Computed values

| Formula | Space group | System | Method | Volume [Å³/atom] |
|---|---|---|---|---|
| Pt2Si3 | No. 194 | ε_biax = +1% in the (10-10) plane | PBEsol | 15.9 |
| Ag2CdSnTe4 | No. 121 | - | r2SCAN+rVV10 | 33.3 |
| MAX-phase Ta2GaC | - | ε_biax = +1% in the (0001) plane | r²SCAN | 14.3 |
| La3AsNS | No. 11 | - | r2SCAN+rVV10 | 27.4 |
| CaIn2Zn3 | No. 123 | - | HSE06 | 22.2 |
| Ti4GeN2 | No. 63 | - | PBEsol | 12.1 |
| Nb2GaC | R-3m | - | PBEsol | 14.3 |
| HfZrW2V4Ge4 | I4mm | - | HSE06 | 15.3 |
| In2PSb | R3m | - | PET-MAD-S 1.6 (machine-learned potential) | 30.1 |
| Co2AuCu3Sn6 | P312 | - | PBEsol | 18.3 |
| BaCuFeF6 | P212121 | - | r2SCAN+U | 14.8 |
| Ge2SnSiO8 | No. 47 | - | MACE-MPA-0 (machine-learned potential) | 10.0 |